First-principles data

| formula | symmetry | method | remark | result |
|---|---|---|---|---|
| tetragonal Co2Ni3 | I4/mmm | HSE06 | - | magnetic moment 6.09 μB per formula unit |
| trigonal RbMnGaF6 | P312 | r²SCAN | the magnetic order is undecided | magnetic moment 5.00 μB per formula unit |
| triclinic MgC20N2F28 | P-1 | r2SCAN+rVV10 | - | total spin moment 0.00 μB/formula unit |
| monoclinic MnFe(PO4)2 | P21/m | r2SCAN+U | - | total spin moment 0.00 μB per formula unit |
| spinel manganese dioxide | - | r²SCAN | - | magnetic moment per formula unit 0.00 μB |
| CoRh | Pnma | PBEsol | another spin order may be lower | magnetic moment 1.97 μB/formula unit |
| orthorhombic Cs2CuO2 | Immm | r²SCAN | - | net moment 0.00 μB/formula unit |
| monoclinic Ag2CdSnSe2S2 | Pc | r2SCAN+rVV10 | - | net magnetic moment per formula unit 0.00 μB |
| CrSiO3 | Pmma | PBEsol+SOC | not the ground state | magnetic moment 4.0 μB per formula unit |
| tetragonal ScRh2Al3 | P4/mmm | r²SCAN | the magnetic order is undecided | net magnetic moment per formula unit 0.56 μB |
| FeCoB | Fmmm | PW91 | - | net magnetic moment 2.91 μB per formula unit |
| hexagonal GdCuSn | P63mc | r²SCAN | - | magnetic moment 0.00 μB/formula unit |
| tetragonal ZnCdCuO3 | P4mm | LDA | - | net magnetic moment 0.00 μB/formula unit |
| rhombohedral Li2RhCdIn | R-3m | r²SCAN | - | net magnetic moment per formula unit 0.00 μB |
| orthorhombic CaLu2O4 | Pnma | r²SCAN | - | net magnetic moment per formula unit 0.00 μB |
| tetragonal PdCr2O6 | P42/mnm | r²SCAN | - | magnetic moment 0.00 μB/formula unit |
| MoWP2O10 | P4mm | r²SCAN | another spin order may be lower | total magnetic moment 1.35 μB per formula unit |
| CaMn4Sn6 | I-42m | r²SCAN | - | magnetic moment 0.00 μB per formula unit |
| Pt5SnP | P4/mmm | r²SCAN | - | net moment per formula unit 0.00 μB |
| tetragonal La3ZnO5Cl | P4/nmm | r²SCAN | - | total magnetic moment 0.00 μB/formula unit |
| orthorhombic AlGeBO5 | Pnnm | r²SCAN | - | net magnetic moment 0.00 μB per formula unit |
| rhombohedral TlNi3AlO8 | R-3m | r²SCAN | - | total magnetic moment per formula unit 0.00 μB |
| BaCaFe4O7 | Cc | r2SCAN+U | - | magnetic moment 0.00 μB per formula unit |
| BiGeTe3 | P-31m | r2SCAN+rVV10 | - | magnetic moment per formula unit 0.00 μB |